* PbPtRb (No. 12): r2SCAN Pb 6p orbital occupancy per atom 2.7, barycentre of the filled part of the Pb 6p band referenced to the Fermi energy -2.16 eV
* BiMg2IrO8 (Cmmm), at 600 K: r2SCAN force from third-order IFCs as % of that from second-order IFCs at classical thermal displacements 20, 4ph percentage of the scattering rate of heat-carrying modes 11, percentage contribution of tunneling to thermal conductivity 6
* I4/mmm PbF4(001) on F-43m CdS(110), fit 2: r2SCAN+rVV10 work of separation (WoS) 0.777 J/m^2, minimum distance across the interface d_min 1.64 Å, dipole potential step across the interface 2.51 eV
* PuNiSr2O6 (No. 14): r2SCAN+U net magnetization 0.40 μ_B/atom
* SrBi2Ta2O9 (Cmc21), holes: r2SCAN+SOC thermopower at room temperature for a doping level of 1e+18 cm⁻³ 761 μV K⁻¹, thermopower at room temperature for a doping level of 1e+19 cm⁻³ 563 μV K⁻¹, thermopower at room temperature for a doping level of 1e+20 cm⁻³ 367 μV K⁻¹, thermopower at room temperature for a doping level of 1e+21 cm⁻³ 179 μV K⁻¹
* Pb4SrTe2Se3 (No. 8): HSE06 ΔHf -0.84 eV atom⁻¹
* W2Gd2O9 (No. 2): r2SCAN Gd 5d orbital occupancy per atom 1.1, Gd 5d-band center vs. VBM (occupied states) -2.98 eV, Gd 4f orbital occupancy per atom 7.1, Gd 4f-band center vs. VBM (occupied states) -2.59 eV, W 5d orbital occupancy per atom 3.1, W 5d-band center vs. VBM (occupied states) -4.26 eV
* n = 3 Ruddlesden–Popper Ti3Sr4O10: r2SCAN shortest Ti–O distance 1.95 Å, shortest Sr–O distance 2.49 Å
* SnAu2K2S4 (No. 2), substitutional Sb on the Sn site, growth conditions most conducive to defect formation: r2SCAN+rVV10 with HSE06 band edges formation energy ΔEf with the Fermi level at the center of the bandgap 0.74 eV
* InZn2La3 (No. 65): r2SCAN La 5d partial density of states at the Fermi level per eV per La atom 1.52, La 4f partial density of states at the Fermi level per eV per La atom 0.16, Zn 3d partial density of states at the Fermi level per eV per Zn atom 0.018, In 5s partial density of states at the Fermi level per eV per In atom 0.042, In 5p partial density of states at the Fermi level per eV per In atom 0.91
* Lu5Ge4 (No. 64): r2SCAN ΔHf -0.91 eV atom⁻¹
* tetragonal MgF2, substitutional Sc on the Mg site, growth conditions most conducive to defect formation: r2SCAN with HSE06 band edges defect formation energy at the valence band maximum (q = +1) -6.56 eV, defect formation energy at the valence band maximum (q = 0) 1.16 eV
* Cs2KCd2Br7 (I4/mmm): r2SCAN+rVV10 conduction-band effective mass parallel to the ab plane 0.28 m_e, effective mass of electrons along the crystallographic c axis 1.7 m_e
* Al11NaO17 (No. 160): r2SCAN mean atoms-in-molecules (AIM) charge on Na 0.92 e, mean atoms-in-molecules (AIM) charge on Al 2.58 e, mean atoms-in-molecules (AIM) charge on O -1.72 e
* Y2Rh3Cu (R-3m): HSE06 density of states within about 0.4 eV of the Fermi energy 0.551 states/eV per atom, Hill-averaged shear modulus GH 44.09 GPa, aggregate Young's modulus Y (VRH) 120.0 GPa, elastic constant C11 215.8 GPa, elastic constant C12 109.3 GPa, elastic constant C13 101.8 GPa
* Zn2Cu3Pd3 (No. 47): r2SCAN mean atoms-in-molecules (AIM) charge on Pd -0.41 e, mean atoms-in-molecules (AIM) charge on Cu 0.10 e, mean atoms-in-molecules (AIM) charge on Zn 0.46 e
* HgLi2SiS3Te (No. 8): mBEEF hole effective mass (harmonic mean over directions) 1.323 m_e
* (20-21) SnHf3 surface (No. 194): PBEsol workfunction 4.12 eV
* PdRh3La2Si4 (No. 115): r2SCAN width of the energy range where the principal components of Re ε differ in sign 0.00 eV, average interband ε₂ between 800 and 2500 nm 39
* NiAsSe (No. 14): r2SCAN Ni 3d orbital occupancy per atom 8.7, barycentre of the filled part of the Ni 3d band referenced to the Fermi energy -2.65 eV, As 4s orbital occupancy per atom 1.8, barycentre of the filled part of the As 4s band referenced to the Fermi energy -11.24 eV, As 4p orbital occupancy per atom 3.3, barycentre of the filled part of the As 4p band referenced to the Fermi energy -4.10 eV
* VLiRb2S4 (No. 70): r2SCAN+rVV10 me* 1.80 m_e
* ScY2MgO (No. 123): HSE06 lowest optical phonon frequency at Γ (imaginary shown as negative) 114.0 cm^-1
* CoBa2B2O6 (No. 166), (0001) biaxial strain, ε = +2.4%: r2SCAN unit-cell parameter a 5.494 Å, cell length c 16.10 Å, ρ_calc 5.342 g/cm^3, ⟨dNN⟩ 1.721 Å, d_min(B–first shell) 1.395 Å, longest center-to-vertex distance in the B coordination polyhedron 1.395 Å
* Ca2FeTaO6 (P21/m): r2SCAN+U VB1–VB2 splitting in the spin channel of the VBM 0.00 eV
* PbZr2Y (No. 63): r2SCAN Y 4d partial density of states at the Fermi level per eV per Y atom 0.56, Zr 4d partial density of states at the Fermi level per eV per Zr atom 0.52, Pb 6s partial density of states at the Fermi level per eV per Pb atom 0.004, Pb 6p partial density of states at the Fermi level per eV per Pb atom 0.075
* Pb2ZrCGe2 (No. 119): PBEsol mean atomic volume 22.9 A^3/atom
* Hg3Eu (No. 194): r2SCAN imaginary part of the interband dielectric function at 0.5 eV 119, imaginary part of the interband dielectric function at 0.75 eV 68, imaginary part of the interband dielectric function at 1 eV 33, imaginary part of the interband dielectric function at 1.25 eV 18, imaginary part of the interband dielectric function at 1.5 eV 11, imaginary part of the interband dielectric function at 2 eV 9.5
* GaAs0.875P0.125/MgS0.9375Te0.0625 on Ge(110): HSE06+SOC valence band offset of the first layer with respect to the second layer 1.797 eV, calculated energy gap of the first layer 1.388 eV, calculated energy gap of the second layer 3.636 eV
* amorphous Ge9In7Te72S12: r2SCAN+rVV10 (remark: a learned potential made the glass; this method failed its lab check; its conductivities tend to be low) thermal conductivity (Allen-Feldman, 300 K) 0.131 W m-1 K-1, thermal diffusivity κ/(ρc) at room temperature 0.113 mm²/s
* Mg2Ge3O8 (No. 12): r2SCAN per-axis rms displacement of Mg atoms from equilibrium at 0 K 0.050 Å, per-axis rms displacement of Ge atoms from equilibrium at 0 K 0.033 Å, per-axis rms displacement of O atoms from equilibrium at 0 K 0.050 Å
* CoNdC2 (No. 9): r2SCAN C–C nearest-neighbor distance 1.37 Å, shortest Co–C distance 1.93 Å, shortest Nd–C distance 2.71 Å
* stillwellite-type PrGeBO5 (No. 144): r2SCAN highest longitudinal piezoelectric constant e 0.28 C/m², longitudinal piezoelectric d constant maximised over direction 2.1 pC/N, maximum shear piezoelectric coefficient d 4.4 pC/N, absolute value of the hydrostatic piezoelectric charge coefficient 0.6 pC/N, maximum longitudinal g coefficient 23.1 mV m/N, square of the maximum thickness-mode electromechanical coupling factor 0.4 %